Computed values

With PBEsol+DMFT, we obtain for monoclinic TiCr₃C₂N₂ [C2/m] a coefficient of the T-linear term in the electronic heat capacity of 10.128 mJ/(mol K²).
Calculations on hexagonal RhB [P-6m2] with PBEsol+DMFT yield a coefficient of the T-linear term in the electronic heat capacity of 2.012 mJ/(mol K²).